Calculated properties

| compound | space group | case | method | remark | surface IE (semilocal DFT) [eV] | surface semi-local DFT electron affinity (EA) [eV] |
|---|---|---|---|---|---|---|
| Cs$_2$Pb$_2$(CO$_3$)TeF$_2$ | P-6m2, No. 187 | (11-22) face | DFT (r2SCAN) | about 0.7 eV less on a face of like energy | 3.93 | 2.25 |
| BeNiF6 | R-3 | (01-12) surface | r2SCAN+rVV10 | - | 10.55 | 8.81 |